r2SCAN run on ClF6K3Re in #127 finished: mean Bader charge (K) = 0.89 e, mean Bader charge (Re) = 2.50 e, mean Bader charge (Cl) = -0.82 e, mean Bader charge (F) = -0.73 e